Computed values

Task: estimate the MACE-MPA-0+D3(BJ) (machine-learned potential) result for a sheet of In$_{2}$Ga$_{4}$Te$_{3}$S$_{3}$ (space group Cm) (1-layer slab).
Answer: cleavage energy 0.31 J/m²

Task: estimate the DFT (LDA) result for a sheet of GeTiTe$_{3}$ (space group R$\bar{3}$) (1-layer slab) (remark: doubtful).
Answer: cleavage energy 0.26 J/m²

Q: What does vdW-DF2 give for a sheet of zirconium tin selenide ZrSnSe$_{4}$ (space group Imm2) (1-layer slab)?
A: The cleavage energy is 0.24 J/m².

Q: What does r2SCAN+D3(BJ) give for a sheet of HfSSe (space group Cm) (1-layer slab)?
A: The cleavage energy is 0.33 J/m².

Task: estimate the r2SCAN+D3(BJ) result for a sheet of Pt$_{3}$TaTeSe$_{7}$ (space group Pm) (2-layer).
Answer: cleavage energy 0.43 J/m²

Q: What does DFT (LDA) give for a sheet of CaBiBS$_{4}$ (space group C2/m) (2-layer)?
A: The cleavage energy is 0.34 J/m².

Q: What does rVV10 give for a sheet of hafnium niobium sulfide Hf$_{4}$NbS$_{10}$ (space group C2/m) (1-layer slab)?
A: The cleavage energy is 0.39 J/m².

Task: estimate the r2SCAN+rVV10 result for a sheet of zinc molybdenum oxide ZnMoO$_{4}$ (space group C2/c) (1-layer slab).
Answer: cleavage energy 0.42 J/m²

Task: estimate the rVV10 result for a sheet of intermetallic CuBi (space group Pmma) (2-layer).
Answer: cleavage energy 0.53 J/m²

Task: estimate the vdW-DF2 result for a sheet of YHSe$_{2}$ (space group P2$_{1}$/m) (1-layer slab).
Answer: cleavage energy 0.25 J/m²

Q: What does HSE06+D3 give for a sheet of PoHgSe$_{2}$ (space group C2/m) (3-layer)?
A: The cleavage energy is 0.39 J/m².

Task: estimate the rVV10 result for a sheet of HgGaTeI (space group P3m1) (2-layer).
Answer: cleavage energy 0.36 J/m²

Q: What does HSE06+D3 give for a sheet of CoAsO4 (space group C2/m) (1 layer)?
A: The cleavage energy is 0.28 J/m².

Q: What does BEEF-vdW give for a sheet of tin titanium niobium sulfide SnTiNb$_{2}$S$_{8}$ (space group C2) (1-layer slab)?
A: The cleavage energy is 0.24 J/m².

Q: What does r2SCAN+D3(BJ) give for a sheet of ZrSnS3Se (space group Cm) (1 layer)?
A: The cleavage energy is 0.30 J/m².

Task: estimate the r2SCAN+D3(BJ) result for a sheet of Bi$_{2}$Se$_{2}$Te (space group R3m) (2-layer).
Answer: cleavage energy 0.35 J/m²

Q: What does rev-vdW-DF2 give for a sheet of niobium tin sulfide NbSnS$_{4}$ (space group C2/m) (1-layer slab)?
A: The cleavage energy is 0.36 J/m².

Q: What does rev-vdW-DF2 give for a sheet of W$_{2}$S$_{3}$Te (space group P2/m) (3-layer)?
A: The cleavage energy is 0.44 J/m².

Task: estimate the r2SCAN+D3(BJ) result for a sheet of Zr3TiS8 (space group R-3m) (2 layers).
Answer: cleavage energy 0.34 J/m²

Task: estimate the optPBE-vdW result for a sheet of CoPtSe4 (space group P2/m) (1 layer).
Answer: cleavage energy 0.62 J/m²

Q: What does r2SCAN+D3(BJ) give for a 2D slab of HfTaS2Se2 (space group C2/m, no. 12) (thickness of 2 layers)?
A: The cleavage energy is 0.43 J/m².

Task: estimate the PET-MAD-S 1.6+D3(BJ) (machine-learned potential) result for a sheet of TiP$_{2}$S$_{6}$ (space group R3) (1-layer slab).
Answer: cleavage energy 0.32 J/m²

Q: What does r2SCAN+D3(BJ) give for a sheet of LaH$_{2}$I (space group P$\bar{3}$m1) (1-layer slab)?
A: The cleavage energy is 0.24 J/m².

Task: estimate the DFT (LDA) result for a sheet of manganese tin sulfide MnSnS$_{4}$ (space group P2/m) (2-layer).
Answer: cleavage energy 0.33 J/m²